{"formula": "SrVBi2", "sg": "I4/mmm", "xc": "PBEsol", "remark": "another spin order may be lower", "total magnetic moment [μB per formula unit]": 2.90}
{"formula": "FeRa2O4", "sg": "C2/m, monoclinic", "xc": "r2SCAN", "total magnetic moment [μB per formula unit]": 0.00}